Computed values

r²SCAN run on AuBaGaPdSn in No. 129 finished: states at the Fermi level per eV per atom of its element (Sn 5p) = 0.43
r²SCAN run on La2PtGa7 in P4mm finished: states at the Fermi level per eV per atom of its element (La 5d) = 0.32, states at the Fermi level per eV per atom of its element (La 4f) = 0.095, states at the Fermi level per eV per atom of its element (Pt 5d) = 0.12, states at the Fermi level per eV per atom of its element (Ga 4s) = 0.051, states at the Fermi level per eV per atom of its element (Ga 4p) = 0.17
r²SCAN run on Cr2V in No. 139 finished: states at the Fermi level per eV per atom of its element (V 3d) = 0.82, states at the Fermi level per eV per atom of its element (Cr 3d) = 0.39
r²SCAN run on Pd3Sc2 in No. 63 finished: states at the Fermi level per eV per atom of its element (Sc 3d) = 0.64, states at the Fermi level per eV per atom of its element (Pd 4d) = 0.14
r²SCAN run on BiCa5Pt2 in No. 140 finished: states at the Fermi level per eV per atom of its element (Ca 3d) = 0.42, states at the Fermi level per eV per atom of its element (Pt 5d) = 0.17, states at the Fermi level per eV per atom of its element (Bi 6s) = 0.023, states at the Fermi level per eV per atom of its element (Bi 6p) = 0.54
r²SCAN run on Ni6PtY12 in No. 204 finished: states at the Fermi level per eV per atom of its element (Y 4d) = 0.98, states at the Fermi level per eV per atom of its element (Ni 3d) = 0.44, states at the Fermi level per eV per atom of its element (Pt 5d) = 0.097
r2SCAN+rVV10 run on CoPtS4 in No. 10 finished: states at the Fermi level per eV per atom of its element (Co 3d) = 0.42, states at the Fermi level per eV per atom of its element (Pt 5d) = 0.10, states at the Fermi level per eV per atom of its element (S 3p) = 0.22
r²SCAN run on ScZnIn2 in Ama2 finished: states at the Fermi level per eV per atom of its element (Sc 3d) = 0.64, states at the Fermi level per eV per atom of its element (Zn 3d) = 0.006, states at the Fermi level per eV per atom of its element (In 5s) = 0.033, states at the Fermi level per eV per atom of its element (In 5p) = 0.19
r2SCAN+rVV10 run on Cu2Te3Zr in No. 11 finished: states at the Fermi level per eV per atom of its element (Cu 3d) = 0.023, states at the Fermi level per eV per atom of its element (Zr 4d) = 0.11, states at the Fermi level per eV per atom of its element (Te 5s) = 0.00, states at the Fermi level per eV per atom of its element (Te 5p) = 0.035
r²SCAN run on MnSiZr in No. 189 finished: states at the Fermi level per eV per atom of its element (Zr 4d) = 0.52, states at the Fermi level per eV per atom of its element (Mn 3d) = 0.39, states at the Fermi level per eV per atom of its element (Si 3p) = 0.22
r²SCAN run on Ba2In6PdRh in No. 71 finished: states at the Fermi level per eV per atom of its element (Ba 5d) = 0.38, states at the Fermi level per eV per atom of its element (Rh 4d) = 0.41, states at the Fermi level per eV per atom of its element (Pd 4d) = 0.18, states at the Fermi level per eV per atom of its element (In 5s) = 0.047, states at the Fermi level per eV per atom of its element (In 5p) = 0.26
r²SCAN run on Mg5Pt6Ti in No. 71 finished: states at the Fermi level per eV per atom of its element (Ti 3d) = 0.94, states at the Fermi level per eV per atom of its element (Pt 5d) = 0.12